Simulation summary

According to DFT-r2SCAN, K$_2$GdF$_5$ [Pnma] (300 K) has a lattice thermal conductivity of 1.2 W/(m K), an isotopically pure lattice thermal conductivity of 1.2 W/(m K), a lattice thermal conductivity in 100 nm grains of 1.0 W/(m K), a lattice thermal diffusivity of 0.51 mm²/s, an isochoric heat capacity of 2.31 MJ/(m³ K) and a heat capacity weighted anharmonic linewidth percent of frequency of 5.6.